Calculated properties

- zeta-Nb₄C₃: PET-OMAD-S (machine-learned potential) cell volume V (hexagonal axes) 257.5 Å³, number of formula units Z 3
- TiAgZnGa [No. 47]: r2SCAN volume of the unit cell 62.97 Å³, number of formula units Z 1, volume per atom 15.74 Å³